crystal, symmetry, theory, energy above the ground-state hull [meV per atom], cohesive energy of the solid [eV atom⁻¹], density of states at the Fermi level [per eV per atom], unrenormalised electronic heat capacity coefficient [mJ/(mol K²)], D_calc [g cm⁻³]
Ni2Mg3Si4, C2/m, r2SCAN, 91, 3.92, 0.40, 8.55, 3.62